1. monoclinic ZrO2 (P2_1/c, No. 14), substitutional Ba on the Zr site (Ba_Zr): HSE06 spin magnetic moment in the -2 charge state 0 Bohr magnetons
2. Cu2O (Pn-3m), Mg on Cu's site next to a vacancy of Cu: HSE06 spin magnetic moment in the 0 charge state 0 Bohr magnetons
3. α-quartz SiO2, Na-C pair (Na_i–C_O): HSE06 (remark: C_O–Na_i(+2) may not be converged) spin magnetic moment in the +2 charge state 1 Bohr magnetons
4. ZnGaInO4 (P2/m, No. 10), Sn-Sn pair (Sn_In–Sn_In), an ordered alloy: HSE06 spin magnetic moment in the +2 charge state 0 Bohr magnetons
5. 4H-SiC, Ti-Mg pair (Ti_Si–Mg_Si): HSE06 spin magnetic moment in the -1 charge state 1 Bohr magnetons, spin magnetic moment in the -2 charge state 0 Bohr magnetons
6. tetragonal TiSrO3, Nb-La pair (Nb_Ti–La_Sr): HSE06 (remark: sensitive to the host's soft mode; the perfect host can distort, which the reference lacks) spin magnetic moment in the +2 charge state 0 Bohr magnetons
7. molybdenite (MoS2) (P6_3/mmc, No. 194), Re-P pair (Re_Mo–P_S): HSE06 spin magnetic moment in the 0 charge state 0 Bohr magnetons
8. hexagonal La2O3 (P-3m1), Sr on La's site: HSE06 (remark: the host may rearrange around Sr_La(+1)) spin magnetic moment in the +1 charge state 2 Bohr magnetons